Calculated properties

At the r²SCAN level, NiCuSi [P21/m] shows an ε′(633 nm) of -9.0 and an imaginary part of the dielectric function at 633 nm of 15.
According to r2SCAN+U, elpasolite CeKCs2F6 has a bulk modulus divided by modulus of rigidity of 2.17, a speed of sound (longitudinal) of 3.52 km/s, a transverse wave speed cT of 1.88 km/s, an average sound speed v_avg of 2.10 km/s, a Debye temperature (ΘD) of 221 K and an amorphous limit of the lattice thermal conductivity of 0.51 W m-1 K-1.
According to r2SCAN+rVV10, NaK2OI [P4/mmm] has an average volume of potassium atoms by Bader partitioning of 20.9 Å³, an average volume of sodium atoms by Bader partitioning of 11.3 Å³, an average volume of oxygen atoms by Bader partitioning of 23.6 Å³ and an average volume of iodine atoms by Bader partitioning of 54.5 Å³.
According to r²SCAN, ZnNiC4N4 [P42/mcm] has a closest C–N contact distance of 1.16 Å, a closest Ni–C contact distance of 1.83 Å and a closest Zn–N contact distance of 1.95 Å.
At the r²SCAN level, Pd2Y2Ca [P4/mbm] shows a spectral width of the hyperbolic regime of 0.00 eV and a mean imaginary part of the interband dielectric function from 800 to 2500 nm of 40.
According to r²SCAN, IrMn2Cr [P4/mmm] has a net magnetization of 1.14 μB/atom.
According to HSE06 with spin–orbit coupling, p-type transport in gunningite (ZnSO4·H2O) has a S (600 K, doping 1e+18 cm⁻³) of 750 μV K⁻¹, a S (600 K, doping 1e+19 cm⁻³) of 552 μV K⁻¹, a S (600 K, doping 1e+20 cm⁻³) of 356 μV K⁻¹ and a S (600 K, doping 1e+21 cm⁻³) of 175 μV K⁻¹.
At the r²SCAN level, a (100) slab of Ca2LiSi3 [Pnnm] (terminated by half a plane of Li, with Ca beneath and, on the other side, terminated by half a plane of Li, with Si beneath) shows a γ_avg of 1.12 J m-2 and an azimuthally averaged mean surface stress (tensile > 0) of 0.8 N/m.
According to r²SCAN, Pt12Cr3V [P4/mmm] has a vanadium 3d density of states at the Fermi energy per eV per vanadium atom of 1.31, a chromium 3d density of states at the Fermi energy per eV per chromium atom of 1.45 and a platinum 5d density of states at the Fermi energy per eV per platinum atom of 1.04.
At the r²SCAN level, Al3InLa [Imma] shows an elastic constant C44 of 43.0 GPa, an elastic constant C55 of 38.1 GPa and an elastic constant C66 of 57.4 GPa.
At the r²SCAN level, Mn10Cr2Y [Cmcm] shows an average volume of yttrium atoms by Bader partitioning of 15.9 Å³, an average volume of chromium atoms by Bader partitioning of 15.4 Å³ and an average volume of manganese atoms by Bader partitioning of 16.3 Å³.
According to r2SCAN+U+rVV10 shifted to the HSE06 gap, Ge2WF8 [P-1] has a long-wavelength limit of the optical refractive index n∞ of 1.72, a clamped-ion dielectric permittivity ε(∞) of 2.96, a refractive index at a wavelength of 589 nm of 1.76, a Δn (long-wavelength limit) of 0.076, a birefringence value (Δn) at λ = 589 nm of 0.089 and a direct absorption edge (α = 1 μm⁻¹) of 3.33 eV.
At the EAM (force field) level, Ti3WCoAl5 [P4mm] (remark: doubtful: it relaxed to a cell whose proportions differ from the given one's by over 8%) shows a cell volume per atom of 16.7 Å³/atom.
According to r²SCAN, Pb7SSe5Te [R3m] has a cell volume per atom of 29.8 Å³/atom.
At the r²SCAN level, Ba2Rh3IrGe4 [P-4m2] shows a density of states at the Fermi energy of 0.22 per eV per atom.
At the r2SCAN+rVV10 with HSE06 band edges level, a Li_Cd center in CdMgTe2 [I-42d] (at the chemical potential limit most favorable to the defect) (remark: further charges may be stable) shows a ΔEf(q = +1) with the Fermi energy at the VBM of 1.29 eV, a ΔEf(q = 0) with the Fermi energy at the VBM of 1.05 eV and a ΔEf(q = -1) with the Fermi energy at the VBM of 1.42 eV.
According to mBJ, Zr3Ca4O10 [I4/mmm] has a calculated electronic band gap of 4.14 eV.
At the r²SCAN level, CuBaSi2P3 [P21/m] shows a P 3p-band center vs. VBM (occupied states) of -3.13 eV.
At the r²SCAN level, Hf2ZrO [Pnna] shows a bare plasma frequency ωpl of 2.90 eV, a square root of the mean-square Fermi velocity of 3.64 ×10⁵ m/s, a ρ·λ of 22.4 ×10⁻¹⁶ Ω m², a lowest plasma frequency ωp of 1.82 eV, a Drude plasma energy (maximum over directions) of 4.10 eV and an electrical resistivity times electron mean free path (ρ·λ) for transport along the best axis of 11.9 ×10⁻¹⁶ Ω m².
At the HSE level, Sr2H2BrI [P4mm] shows a lowest Γ-point phonon frequency excluding acoustic modes (imaginary reported as negative) of 64.77 1/cm.
According to r²SCAN, EuAgP [P63/mmc] has an interband contribution to ε2 at 3 eV of 16 and an interband contribution to ε2 at 5 eV of 8.2.
According to r²SCAN, PdNb5 [Cmmm] has a spectral reflectance R(λ) at 450 nm of 59 %, a spectral reflectance R(λ) at 550 nm of 65 %, a spectral reflectance R(λ) at 633 nm of 70 % and a spectral reflectance R(λ) at 650 nm of 70 %.
According to r2SCAN+rVV10, NiTa2S6 [C2/m] has a nickel 3d density of states at the Fermi energy per eV per nickel atom of 0.098, a tantalum 5d density of states at the Fermi energy per eV per tantalum atom of 0.30 and a sulfur 3p density of states at the Fermi energy per eV per sulfur atom of 0.059.
According to r²SCAN, Ca2ZnN2 [I4/mmm] has a root-mean-square displacement of Ca along one axis at 0 K of 0.047 Å, a root-mean-square displacement of Zn along one axis at 0 K of 0.043 Å and a root-mean-square displacement of N along one axis at 0 K of 0.059 Å.